Experimental results

UN (Fm-3m, 8 atoms per cell) by measurement -> cell volume V 116.8 Å³